Simulation summary

Q: What does G0W0 with spin-orbit coupling give for BiInMg2N4 [Pmn21]?
A: The theoretical band gap is 1.44 eV.

Q: What does DFT-r2SCAN give for Ra2NpN3 [Cmme]?
A: The electron density of states mass is 2.3 m_e, the effective density of conduction states at 300 K is 8.8e+19 per cm³, the distance to the next conduction band of its spin is 0.27 eV, the hole mass is 1.9 m_e, the hole density of states mass is 3.1 m_e and the effective density of valence states at 300 K is 1.4e+20 per cm³.

Q: What does DFT-HSE06 give for CoGe3Pt4 [I4/mmm] (lattice parameters set to CoPt4Cu3 values)?
A: The theoretical band gap is 0.00 eV.

Q: What does DFT-r2SCAN give for Sr2Au12Zn5 [R-3m]?
A: The reflectance (450 nm) is 63 %, the reflectance (550 nm) is 77 %, the reflectance (633 nm) is 80 % and the reflectance (650 nm) is 81 %.

Task: estimate the DFT-r2SCAN result for Ag4Ge4Sc3 [Immm].
Answer: interband ε2 (3 eV) 17 and interband ε2 (5 eV) 7.7

Task: estimate the DFT-r2SCAN result for FeLaN2 [P3121].
Answer: hole mass (in the ab plane) 4.8 m_e and hole mass (along c) 3.9 m_e

Q: What does DFT-r2SCAN give for Cu2NaNbS4 [Ama2]?
A: The density is 3.22 g/cm³.

Q: What does DFT-r2SCAN give for a (110)-oriented ErFe4Si2 surface [Pnnm]?
A: The surface energy is 1.94 J/m2.